Simulation summary

crystal & space group & method & remark & result \\
\hline
Cu$_3$HgTe$_2$ & C2/m & r2SCAN+rVV10 & - & volume of the conventional unit cell (24 atoms) 538.3 Å³ \\
SnGeAs$_2$ & I$\bar{4}$2d & DFT (PBEsol) & - & unit cell volume 383.2 Å³; number of atoms in the cell 16 \\
F6Li2U & P31m, No. 157 & HSE06 hybrid DFT & - & conventional cell volume (9 atoms) 101.4 Å³ \\
Zr$_5$TaAl$_3$C$_3$ & Cm & r2SCAN+SOC & - & unit cell volume (24 atoms) 401.5 Å³ \\
GeSi$_2$O$_6$ & C2 & r2SCAN+D3(BJ)-ATM & - & unit cell volume (18 atoms) 228.5 Å³; volume per atom 12.69 Å³ \\
WC-type MoN & P$\bar{6}$m2 & DFT (PBE) & - & unit cell volume 20.38 Å³; number of formula units Z 1 \\
W4S3Se5 & P3m1 & GFN1-xTB (tight binding) & - & unit cell volume 217.3 Å³; number of formula units Z 1; volume per atom 18.11 Å³ \\
Hf$_2$ZrTaW$_4$Si$_4$ & Amm2 & r2SCAN meta-GGA & - & volume of the conventional unit cell (Z = 2) 381.3 Å³ \\
SO2 & P42/mbc & rev-vdW-DF2 & - & unit cell volume 336.0 Å³; number of formula units Z 8; volume per atom 14.00 Å³ \\
GeF$_4$ & I$\bar{4}$3m & r2SCAN+D3(BJ) & - & volume of the conventional unit cell 151.2 Å³; number of atoms in the cell 10 \\
Ruddlesden–Popper KLaTiO$_4$ & - & PET-OMat-S (machine-learned potential) & - & unit-cell volume (Z = 2) 204.2 Å³; volume per atom 14.58 Å³ \\
Ti$_4$Fe$_3$Rh & Im$\bar{3}$m & r2SCAN meta-GGA & - & unit cell volume 219.0 Å³; number of formula units Z 2; volume per atom 13.69 Å³ \\
gamma-Sn$_3$N$_4$ & - & DFT (PBEsol) & - & unit cell volume (Z = 8) 734.8 Å³ \\
HfO6Pb2Ru & P4/mmm, No. 123 & DFT (PBEsol) & - & unit cell volume (10 atoms) 130.5 Å³ \\
AgTe & Pnma & SCAN & it relaxed far from the starting structure & unit cell volume 833.0 Å³; number of atoms in the cell 32 \\
LaSb$_2$O$_4$Cl & P4/mmm & r2SCAN meta-GGA & - & conventional cell volume 133.9 Å³; number of atoms in the cell 8 \\
InScN$_2$ & P$\bar{6}$m2 & r2SCAN+rVV10 & - & cell volume 55.88 Å³; number of atoms in the cell 4; volume per atom 13.97 Å³ \\
GaAl$_2$P$_2$As & Cm & MACE-MPA-0 (machine-learned potential) & - & volume of the unit cell (24 atoms) 518.0 Å³; volume per atom 21.58 Å³ \\
GdNi$_3$PdIn & R3m & r2SCAN meta-GGA & - & volume of the conventional unit cell (hexagonal axes) 276.7 Å³; number of formula units Z 3; volume per atom 15.37 Å³ \\
V2CrIr9 & P4/mmm & SevenNet-0 (machine-learned potential) & - & unit cell volume 169.3 Å³; number of atoms in the cell 12; volume per atom 14.11 Å³ \\
SrMgYWO6 & Cm & MACE-MPA-0 (machine-learned potential) & - & unit cell volume 269.9 Å³; number of atoms in the cell 20 \\
Ag3InHfO5 & Cmc21 & r2SCAN meta-GGA & - & unit cell volume 1198 Å³; number of atoms in the cell 80 \\
Fe2Co3RhSi2 & P-4m2 & r2SCAN+rVV10 & - & volume of the conventional unit cell (8 atoms) 92.16 Å³ \\
K2HgZnF6 & Fm-3m & r2SCAN meta-GGA & - & unit cell volume 624.4 Å³; number of formula units Z 4 \\